At the r2SCAN shifted to the HSE06 gap with spin–orbit coupling level, δ-cesium lead iodide (Pnma) shows a computed absorption onset energy minus bandgap of 0.03 eV, a direct absorption onset at α = 10 μm⁻¹ of 2.97 eV, a direct contribution to the absorption coefficient at 589 nm of 0.00 per μm and an ideal solar cell efficiency for a 0.5 μm thick absorber with direct absorption only of 11.5 %.
According to r2SCAN+rVV10 shifted to the HSE06 gap, Cs5AgO2Te (P4/mmm) has a computed absorption onset energy minus bandgap of 0.66 eV, a direct absorption onset at α = 10 μm⁻¹ of 3.43 eV, a direct contribution to the absorption coefficient at 589 nm of 0.00 per μm and an ideal solar cell efficiency for a 0.5 μm thick absorber with direct absorption only of 4.4 %.
According to r2SCAN shifted to the HSE06 gap, BaCaFeN2 (C2/m) has a computed absorption onset energy minus bandgap of 0.03 eV, a direct absorption onset at α = 10 μm⁻¹ of 1.82 eV, a direct contribution to the absorption coefficient at 589 nm of 16 per μm and an ideal solar cell efficiency for a 0.5 μm thick absorber with direct absorption only of 27.8 %.
According to r2SCAN+rVV10 shifted to the HSE06 gap, BaSr2Sb2 (P-3m1) has a computed absorption onset energy minus bandgap of 0.48 eV, a direct absorption onset at α = 10 μm⁻¹ of 2.36 eV, a direct contribution to the absorption coefficient at 589 nm of 0.00 per μm and an ideal solar cell efficiency for a 0.5 μm thick absorber with direct absorption only of 14.5 %.